Computed values

| Crystal | Symmetry | Theory | Frohlich parameter (hole) | Dimensionless Fröhlich coupling strength for conduction electrons |
|---|---|---|---|---|
| clinopyroxene zinc metasilicate | C2/c | DFT-r2SCAN | 5.4 | 2.0 |
| Lu$_4$Hf$_3$O$_{12}$ | P$\bar{1}$ | DFT-r2SCAN | 6.1 | 3.1 |
| RuSbS | P2$_1$/c | DFT-r2SCAN | 0.30 | 0.46 |
| 2H-molybdenum diselenide | - | DFT-r2SCAN | 0.032 | 0.026 |
| ordered Mg$_{0.5}$Cd$_{0.5}$Te | P3m1 | DFT-r2SCAN | 1.0 | 0.44 |
| double perovskite lanthanum magnesium titanate | - | DFT-r2SCAN | 3.7 | 4.0 |
| CuPt-type In$_{0.5}$Ga$_{0.5}$P | - | DFT-r2SCAN | 0.25 | 0.13 |